Simulation summary

Compound  Symmetry  Theory  Result
Mn3FeB4  Pm  BEEF-vdW  volume of the unit cell 66.40 Å³; number of formula units Z 1
orthorhombic rubidium selenide  Fdd2, No. 43  PBEsol  cell volume 959.0 Å³; number of formula units Z 8
cubic Ta₄AlTe₄Se₄  F4̄3m, No. 216  PET-MAD-S 1.6 (machine-learned potential)  unit cell volume 1336 Å³; number of formula units Z 4
tetragonal Zr₂Pd₂AlSb  I4̄2d, No. 122  SevenNet-l3i5 (machine-learned potential)  cell volume V (Z = 4) 504.9 Å³
monoclinic Sc₇InN₈  P2/m, No. 10  PBE  unit-cell volume 187.6 Å³; number of formula units Z 1; volume per atom 11.72 Å³
ringwoodite (magnesium orthosilicate)  -  GAM  cell volume (56 atoms) 537.9 Å³; volume per atom 9.606 Å³
tetragonal ordered Mg₀.₅Hg₀.₅SiAs₂  I4̄, No. 82  optPBE-vdW  cell volume V 397.2 Å³; number of atoms in the cell 16; volume per atom 24.82 Å³
Pt5Se4  P21/c  SCAN  unit cell volume 330.3 Å³; number of atoms in the cell 18